First-principles data

Within r2SCAN+rVV10, glassy TaSiNbOx (Ta:Si:Nb = 79:16:5) (remark: a learned potential made the glass) is found to have a material density of 6.501 g/cm^3, a Young's modulus E of 86.6 GPa, an average number of nearest neighbors per cation of 5.37, an average distance between bonded atoms of 1.912 Å and a per-atom formation energy of -2.99 eV per atom.